Calculated properties

crystal & symmetry & theory & result \\
\hline
GeI2 on In2Se3-up & - & r2SCAN+rVV10 with HSE06 band edges & conduction band offset (top layer relative to the bottom layer) 1.73 eV \\
intermetallic Ba₁₂PdAu₆ & #148 & r²SCAN & heat of formation -0.57 eV per atom \\